| Compound | Space group | Theory | Remark | Net magnetic moment [μB/formula unit] |
|---|---|---|---|---|
| Rb2AgHoF6 | P4/mcc | DFT-HSE06 | another spin order may be lower | 4.0 |
| Co2Fe | I4/mcm | DFT-HSE06 | another spin order may be lower | 6.58 |
| Dy4Sb3 | I-43d | DFT-r2SCAN | 4f moments left out | 0.00 |
| CaAu | Cmcm | DFT-PBE | - | 0.00 |
| MnW3O12 | P-1 | r2SCAN+U | - | 0.00 |
| Nb3Ag | Pm-3n | r2SCAN+rVV10 | the magnetic order is undecided | 0.70 |
| BaFeTeO6 | P312 | r2SCAN+rVV10 | - | 4.00 |
| CaAl2O4 | R-3m | DFT-r2SCAN | - | 0.00 |
| ilmenite-type MgSnO3 | R-3 | DFT-HSE06 | - | 0.00 |
| Rb2ZnTiSe4 | C2 | DFT-r2SCAN | - | 0.00 |
| Zr5Ir3B | P63/mcm | DFT-r2SCAN | - | 0.00 |
| V2CrS6 | P-31m | DFT (LDA) | another spin order may be lower | 1.38 |
| CaP2N4 | P21 | DFT-r2SCAN | - | 0.00 |
| CsMnSbSe3 | Cmc21 | r2SCAN+rVV10 | - | 0.00 |
| Nb3VO8 | Pm | DFT-r2SCAN | another spin order may be lower | 2.98 |
| Co3Ga | Fm-3m | DFT-r2SCAN | - | 4.98 |